Computed values

chalcopyrite MgSiN2 [I-42d] / r2SCAN / cell volume V (Z = 4): 168.6 Å³ / volume per atom: 10.54 Å³